Computed values

rhombohedral MgSn2Sb2 [R-3m, #166], lattice parameters set to MgSn2As2 values / LDA (VWN) / density of electronic states g(E) within roughly 0.2 eV on either side of the Fermi level 0.285 states/eV per atom
monoclinic Sc2CoGaGe [C2/m, #12], -4.5% uniaxial strain parallel to [100] / BEEF-vdW / density of electronic states g(E) within roughly 0.2 eV on either side of the Fermi level 0.669 states/eV per atom
YInGa [P3m1] / HSE06 hybrid DFT (remark: doubtful: it relaxed to a cell whose proportions differ from the given one's by over 8%) / density of electronic states g(E) within roughly 0.2 eV on either side of the Fermi level 0.313 states/eV per atom / average Fermi velocity 8.012 10⁵ m/s / Hill shear modulus 32.28 GPa / aggregate Young's modulus Y (VRH) 80.99 GPa / C11 141.3 GPa / C12 32.90 GPa
orthorhombic Rh3Co5 [Pmm2, #25] / r2SCAN meta-GGA / density of electronic states g(E) within roughly 0.2 eV on either side of the Fermi level 0.814 states/eV per atom / spin polarization ratio near the Fermi energy -49.61 % / maximum local spin moment 2.032 Bohr magnetons
tetragonal Cu3In [I4/mmm, #139] / HSE06 hybrid DFT / density of electronic states g(E) within roughly 0.2 eV on either side of the Fermi level 0.234 states/eV per atom / average Fermi velocity 14.64 10⁵ m/s
Ca3InO [Pm-3m] / GGA-PBEsol / density of electronic states g(E) within roughly 0.2 eV on either side of the Fermi level 0.701 states/eV per atom / orientationally averaged unscreened plasma frequency 3.578 eV / ρ0λ averaged over transport directions 15.62 10⁻¹⁶ Ω m²
rhombohedral CaCrF6 [R-3m, #166], lattice parameters set to SrCrF6 values / PBEsol+SOC / density of electronic states g(E) within roughly 0.2 eV on either side of the Fermi level 0.829 states/eV per atom / maximum local spin moment 1.923 Bohr magnetons / max. abs. orbital moment on a single atom 0.129 Bohr magnetons
tetragonal AgIn2Sn [P4mm, #99] / r2SCAN meta-GGA / density of electronic states g(E) within roughly 0.2 eV on either side of the Fermi level 0.363 states/eV per atom
tetragonal HfTiNbN3 [I4mm, #107], at a pressure of 3 GPa / HSE06 hybrid DFT / density of electronic states g(E) within roughly 0.2 eV on either side of the Fermi level 0.249 states/eV per atom
hexagonal W2TiS6 [P-6m2, #187] / optB86b-vdW / density of electronic states g(E) within roughly 0.2 eV on either side of the Fermi level 0.191 states/eV per atom
Mo2GaC MAX phase, -1.6% uniaxial strain parallel to [0001] / LDA (VWN) / density of electronic states g(E) within roughly 0.2 eV on either side of the Fermi level 0.576 states/eV per atom
cubic V6In2N [Fm-3m, #225] / HSE06 hybrid DFT / density of electronic states g(E) within roughly 0.2 eV on either side of the Fermi level 0.651 states/eV per atom